Simulation summary

| Formula | Space group | Functional | Remark | Result |
|---|---|---|---|---|
| Nb4AlC2S | P-6m2 | r²SCAN | - | unit cell volume (Z = 1) 113.6 Å³; volume per atom 14.20 Å³ |
| tetragonal Cu2MgO4 | #141 | r²SCAN | - | unit cell volume (Z = 4) 313.6 Å³; volume per atom 11.20 Å³ |
| hexagonal B6Hf2Zr | #191 | r2SCAN-L | - | cell volume V (Z = 1) 90.16 Å³; volume per atom 10.02 Å³ |
| trigonal As2HgO6 | #162 | r2SCAN+rVV10 | - | unit-cell volume 102.2 Å³; number of formula units Z 1 |
| orthorhombic Ir4Pb3Sn | #44 | BEEF-vdW | - | unit cell volume (Z = 2) 346.6 Å³ |
| tetragonal LaMg8Pr3 | #115 | PET-OMat-S (machine-learned potential) | - | conventional cell volume (Z = 1) 332.2 Å³; volume per atom 27.69 Å³ |
| tetragonal MnPt5 | #123 | GGA-PBEsol | not the ground state | conventional cell volume 88.19 Å³; number of formula units Z 1; volume per atom 14.70 Å³ |
| triclinic Ag5Cl8Rb | #2 | r2SCAN+rVV10 | - | unit cell volume 331.8 Å³; number of formula units Z 1; volume per atom 23.70 Å³ |
| rhombohedral K2NbO6Ta | #160 | LDA | - | unit cell volume (hexagonal axes, 30 atoms) 369.2 Å³ |
| naphthalene (C10H8) | - | r2SCAN+rVV10 | - | cell volume V (Z = 2) 327.2 Å³ |
| rhombohedral CuNiSiSr | #160 | GGA-PBEsol | - | unit cell volume (hexagonal axes, 12 atoms) 222.0 Å³ |
| monoclinic IrLa2O4 | #12 | r²SCAN | - | volume of the unit cell 213.8 Å³; number of formula units Z 2 |
| titanium dioxide(B) | - | r²SCAN | - | conventional cell volume (Z = 8) 285.5 Å³ |
| trigonal C2PtRb2 | #164 | r²SCAN | - | unit cell volume (Z = 1) 131.4 Å³ |
| K2TeBrF6 | Fm-3m | r²SCAN | - | unit-cell volume (Z = 4) 944.4 Å³ |
| PbPo | Fm-3m | GGA-PBEsol | - | unit cell volume (Z = 4) 284.1 Å³ |
| monoclinic C4Hf2MoZr | #12 | PET-OMat-S (machine-learned potential) | - | volume of the unit cell 192.0 Å³; number of atoms in the cell 16; volume per atom 12.00 Å³ |
| Pd2InBi | Pmn21 | PET-OMAD-S (machine-learned potential) | - | volume of the conventional unit cell 155.3 Å³; number of atoms in the cell 8 |
| tetragonal Cs2GeO4Sr | #82 | r²SCAN | - | unit cell volume (Z = 2) 346.4 Å³; volume per atom 21.65 Å³ |
| vacancy-ordered double perovskite rubidium hexachlorostannate | - | r²SCAN | - | unit-cell volume 1047 Å³; number of atoms in the cell 36; volume per atom 29.10 Å³ |
| LuAcS3 | Pnma | r²SCAN | - | volume of the unit cell 479.8 Å³; number of atoms in the cell 20 |
| trigonal Al4SSeTe2 | #156 | PBE+D3(BJ) | - | volume of the conventional unit cell 212.8 Å³; number of atoms in the cell 8 |
| trigonal CSi5 | #156 | PET-OMat-S (machine-learned potential) | - | volume of the conventional unit cell (12 atoms) 201.8 Å³ |
| orthorhombic Ca3Cu4Ge4 | #71 | r2SCAN+rVV10 | - | unit cell volume 391.6 Å³; number of atoms in the cell 22 |
| KVTeO6 | P-31c | r²SCAN | - | volume of the unit cell (18 atoms) 268.7 Å³ |
| ScTeBr | Pmmn | r2SCAN+rVV10 | - | volume of the conventional unit cell (6 atoms) 181.7 Å³; volume per atom 30.29 Å³ |
| rhombohedral ordered Cs0.5Rb0.5N3 | #166 | r²SCAN | - | unit cell volume (hexagonal axes, 24 atoms) 479.5 Å³; volume per atom 19.98 Å³ |
| cubic Al2F2MgN2 | #216 | r²SCAN | - | volume of the conventional unit cell 608.8 Å³; number of atoms in the cell 56 |
| tetragonal AlNb2W | #123 | PET-MAD-S 1.6 (machine-learned potential) | - | conventional cell volume 67.48 Å³; number of formula units Z 1 |
| Tl2Sc3Te6 | C2/m | r²SCAN | - | unit cell volume (Z = 2) 733.0 Å³ |
| orthorhombic Fe2Ir7Ni2Os | #35 | HSE | doubtful | unit cell volume 648.9 Å³; number of atoms in the cell 48 |
| trigonal CN4Ta3V2 | #156 | r2SCAN+SOC | - | volume of the unit cell (10 atoms) 100.6 Å³ |